- tetragonal F₅Rb₂V (space group P4/mmm, tetragonal): r²SCAN+U energy of formation -3.19 eV/atom